First-principles data

r2SCAN meta-GGA run on K₄SiO₄ [P2₁/c] finished: E above hull = 0.0 meV per atom, cohesive energy per atom = 4.37 eV atom⁻¹, mass per unit volume = 2.62 g/cc
r2SCAN meta-GGA run on BaTi2F10 [C2/c] finished: E above hull = 32 meV per atom, cohesive energy per atom = 5.36 eV atom⁻¹, mass per unit volume = 3.95 g/cc
r²SCAN+rVV10 run on Cs2RbMgCl5 [Immm] finished: E above hull = 40 meV per atom, cohesive energy per atom = 3.49 eV atom⁻¹, mass per unit volume = 3.16 g/cc
r2SCAN meta-GGA run on LiMgRhO₄ [Imma] finished: E above hull = 47 meV per atom, cohesive energy per atom = 4.56 eV atom⁻¹, mass per unit volume = 4.37 g/cc
r²SCAN+rVV10 run on Tl₂HgBe₂Cl₆ [P1̄] finished: E above hull = 66 meV per atom, cohesive energy per atom = 3.26 eV atom⁻¹, mass per unit volume = 4.65 g/cc, E_form (SOC) = -1.301 eV atom⁻¹
r2SCAN meta-GGA run on NaMnVSe₃ [P2₁/m] finished: E above hull = 36 meV per atom, cohesive energy per atom = 3.81 eV atom⁻¹, mass per unit volume = 4.52 g/cc
r2SCAN meta-GGA run on InSb3(PO4)6 [Pc] finished: E above hull = 0.0 meV per atom, cohesive energy per atom = 4.98 eV atom⁻¹, mass per unit volume = 4.04 g/cc, E_form (SOC) = -2.076 eV atom⁻¹
r²SCAN+U run on K₂SrPuO₄ [P2/m] finished: E above hull = 0.0 meV per atom, mass per unit volume = 5.64 g/cc
r²SCAN+U run on CaCuNiF₆ [P4₂nm] finished: E above hull = 71 meV per atom, mass per unit volume = 4.06 g/cc
r²SCAN+rVV10 run on C₁₂H₈CoN₈ [P1̄] finished: E above hull = 274 meV per atom, cohesive energy per atom = 5.21 eV atom⁻¹, mass per unit volume = 1.83 g/cc
r²SCAN+rVV10 run on Gd₆IrI₁₀ [P1̄] finished: E above hull = 0.0 meV per atom, cohesive energy per atom = 4.28 eV atom⁻¹, mass per unit volume = 6.25 g/cc, E_form (SOC) = -1.452 eV atom⁻¹
r2SCAN meta-GGA run on InAlF4 [P4/mmm] finished: E above hull = 43 meV per atom, cohesive energy per atom = 4.75 eV atom⁻¹, mass per unit volume = 4.32 g/cc
r2SCAN meta-GGA run on RbGa₃(SeO₃)₂F₆ [P6₃mc] finished: E above hull = 0.0 meV per atom, cohesive energy per atom = 4.15 eV atom⁻¹, mass per unit volume = 4.20 g/cc
r2SCAN meta-GGA run on RbIrF₅ [C2/c] finished: E above hull = 13 meV per atom, cohesive energy per atom = 3.90 eV atom⁻¹, mass per unit volume = 5.33 g/cc, E_form (SOC) = -2.171 eV atom⁻¹, atomization energy per atom with SOC = 3.82 eV atom⁻¹
r2SCAN meta-GGA run on GaAl₃O₆ [R3̄] finished: E above hull = 13 meV per atom, cohesive energy per atom = 6.06 eV atom⁻¹, mass per unit volume = 4.66 g/cc
r2SCAN meta-GGA run on YAGG (Y₃Ga₃Al₂O₁₂) finished: E above hull = 0.0 meV per atom, cohesive energy per atom = 6.24 eV atom⁻¹, mass per unit volume = 5.34 g/cc
r²SCAN+rVV10 run on La3SbS5Cl2 [Cc] finished: E above hull = 0.0 meV per atom, cohesive energy per atom = 5.18 eV atom⁻¹, mass per unit volume = 4.59 g/cc, E_form (SOC) = -2.137 eV atom⁻¹
r²SCAN+rVV10 run on Ba₂MnNpS₅ [Cmc2₁] finished: E above hull = 7 meV per atom, cohesive energy per atom = 5.14 eV atom⁻¹, mass per unit volume = 5.13 g/cc, E_form (SOC) = -1.998 eV atom⁻¹
r2SCAN meta-GGA run on CaIr₂P₂ [P3₂21] finished: E above hull = 0.0 meV per atom, cohesive energy per atom = 5.65 eV atom⁻¹, mass per unit volume = 9.06 g/cc, E_form (SOC) = -1.004 eV atom⁻¹
r²SCAN+rVV10 run on Pd(AsF₆)Cl [P1] finished: E above hull = 91 meV per atom, cohesive energy per atom = 3.38 eV atom⁻¹, mass per unit volume = 4.38 g/cc
r²SCAN+rVV10 run on K₃La₂ScS₆ [C2/m] finished: E above hull = 28 meV per atom, cohesive energy per atom = 4.95 eV atom⁻¹, mass per unit volume = 3.28 g/cc
r²SCAN+rVV10 run on CsLiPuTe₃ [Cmcm] finished: E above hull = 33 meV per atom, cohesive energy per atom = 3.52 eV atom⁻¹, mass per unit volume = 5.91 g/cc, E_form (SOC) = -1.256 eV atom⁻¹
r2SCAN meta-GGA run on BaIn(BF₄)F₂ [P1] finished: E above hull = 52 meV per atom, cohesive energy per atom = 4.99 eV atom⁻¹, mass per unit volume = 4.34 g/cc
r2SCAN meta-GGA run on Sr₂Sc₂O₅ [C2/m] finished: E above hull = 92 meV per atom, cohesive energy per atom = 6.28 eV atom⁻¹, mass per unit volume = 4.32 g/cc
r²SCAN+rVV10 run on Rb₂UNpSe₆ [Fm3̄m] finished: E above hull = 79 meV per atom, cohesive energy per atom = 4.27 eV atom⁻¹, mass per unit volume = 5.83 g/cc, E_form (SOC) = -1.403 eV atom⁻¹
r²SCAN+rVV10 run on AgInZrTe₃ [P2₁/m] finished: E above hull = 66 meV per atom, cohesive energy per atom = 3.83 eV atom⁻¹, mass per unit volume = 6.62 g/cc, E_form (SOC) = -0.601 eV atom⁻¹
r²SCAN+U run on KFeInF₆ [C2/c] finished: E above hull = 33 meV per atom, mass per unit volume = 3.57 g/cc
r2SCAN meta-GGA run on Sr₃Y₂PuN₆ [C2/m] finished: E above hull = 8 meV per atom, cohesive energy per atom = 5.14 eV atom⁻¹, mass per unit volume = 6.63 g/cc, E_form (SOC) = -1.377 eV atom⁻¹
r2SCAN meta-GGA run on MgPdTeO₆ [P3̄1c] finished: E above hull = 0.0 meV per atom, cohesive energy per atom = 4.14 eV atom⁻¹, mass per unit volume = 5.83 g/cc, E_form (SOC) = -1.339 eV atom⁻¹
r²SCAN+rVV10 run on LiAgBr₂ [P4̄m2] finished: E above hull = 48 meV per atom, cohesive energy per atom = 2.98 eV atom⁻¹, mass per unit volume = 4.24 g/cc
r2SCAN meta-GGA run on KEuO2 [P63/mmc] finished: E above hull = 5 meV per atom, cohesive energy per atom = 4.73 eV atom⁻¹, mass per unit volume = 5.49 g/cc; vs observed: KEuO2 (α-NaFeO2 type, R-3m): density = 5.47 g/cm³ (powder, directly measured, not X-ray density)
r2SCAN meta-GGA run on Na₇H₅O [Cmcm] finished: E above hull = 35 meV per atom, cohesive energy per atom = 2.20 eV atom⁻¹, mass per unit volume = 1.66 g/cc